Simulation summary

r²SCAN gives FeGa2Se4 in No. 111 (T = 600 K) a median free path (heat carriers) of 47 nm, a median speed (heat carriers) of 2.1 km/s and a median lifetime (heat carriers) of 22 ps.
r²SCAN predicts that Ca3ScHf2P6 in C2/m has an electrons per atom (filled shells, Sc 3d) of 1.7, an electrons per atom (filled shells, Hf 5d) of 2.8, an electrons per atom (filled shells, P 3p) of 4.3 and a band centre from the Fermi level (filled shells, P 3p) of -1.93 eV.
r²SCAN gives ScGeO in No. 129 a net magnetic moment of 0.00 μB per atom.
r2SCAN+U predicts that Ba3MgU2O9 in No. 164 has a bulk over shear modulus of 1.94, a longitudinal sound speed of 5.15 km/s, a transverse sound speed of 2.85 km/s, a mean sound speed of 3.17 km/s, a Debye temperature of 378 K and a minimum lattice thermal conductivity of 0.96 W/(m K).
HSE predicts that ThP2N4 in No. 5 has a calculated least direct gap of 3.21 eV, a calculated band gap with spin-orbit coupling of 3.01 eV and a calculated least direct gap with spin-orbit coupling of 3.19 eV.
r2SCAN+rVV10 gives tetragonal BaSrTi2O6(100) [perovskite (110)] on an orthorhombic PtO2(100) substrate a work of separation of 2.50 J/m² and a shortest distance across of 1.98 Å.
Measurements on TiO2 (anatase, I41/amd) find a hole mass of 0.8 m_e (298 K) and a hole mass of 0.8 m_e. r²SCAN gives hollandite TiO2 in I4/m a hole mass (in the ab plane) of 2.5 m_e and a hole mass (along c) of 4.5 m_e.
r²SCAN predicts that TbAl4 in No. 74 has an elastic constant (C44) of 53.7 GPa, an elastic constant (C55) of 50.7 GPa and an elastic constant (C66) of 69.6 GPa.
r²SCAN gives Rh2CuSn4 in No. 166 a shear modulus of 38.5 GPa, a Young's modulus of 103 GPa, a Poisson ratio of 0.34, a density of 8.83 g/cm³, a hydrostatic bulk modulus of 109 GPa and a universal anisotropy index of 0.59.
PBE0 predicts that Mg on Zr's site next to Sr on Zr's site in monoclinic ZrO2 in P21/c (remark: the host may rearrange around Mg_Zr–Sr_Zr(-2)) has a metastable transition level above valence band (-1/-2) of 1.49 eV.
r²SCAN predicts that strontium metaphosphate (SrP2O6) in No. 2 has an electron mass (at 5° from the normal to the ac plane) of 0.50 m_e, an electron mass (at 8° from [101]) of 0.52 m_e and an electron mass (at 17° from a) of 0.56 m_e.
r2SCAN+rVV10 predicts that SrGeSe3 in C2/m has an elastic constant (C11) of 47.8 GPa, an elastic constant (C12) of 23.9 GPa, an elastic constant (C13) of 28.1 GPa, an elastic constant (C22) of 75.0 GPa, an elastic constant (C23) of 27.9 GPa and an elastic constant (C33) of 47.0 GPa.
r2SCAN+rVV10 predicts that GaTeSe2 in No. 6 has an electrons per atom (filled shells, Ga 4s) of 1.1, a band centre from the valence band top (filled shells, Ga 4s) of -7.31 eV, an electrons per atom (filled shells, Ga 4p) of 1.8, an electrons per atom (filled shells, Te 5s) of 1.9, a band centre from the valence band top (filled shells, Te 5s) of -11.20 eV and an electrons per atom (filled shells, Te 5p) of 3.7.
r2SCAN + SOC predicts that AgHg2AlS4 in No. 121 (remark: The undoped crystal's own electrons and holes change the coefficient by 10 μV/K or more up to 10¹⁹ per cm³ at 900 K, and the second set's often at heavier doping and lower temperature too. Those values, of which some even have their sign reversed, hang on the gap, and on giving electrons and holes the same relaxation time. r2SCAN usually makes a gap too narrow. HSE06 gives these bands a gap of 1.55 eV) has a undoped Seebeck coefficient (a, 600 K) of -525 μV/K, a undoped Seebeck coefficient (a, 900 K) of -342 μV/K, a undoped Seebeck coefficient (c, 600 K) of -597 μV/K and a undoped Seebeck coefficient (c, 900 K) of -394 μV/K.
r²SCAN predicts that LaPt4Au in F-43m has a states at the Fermi level of 0.52 per eV per atom.
r2SCAN with HSE06 band edges predicts that Nb on W's site in BiCuW2O8 in P-1 (remark: further charges may be stable) has a unpaired electrons (charge 0) of 1 and a unpaired electrons (charge -1) of 0.00.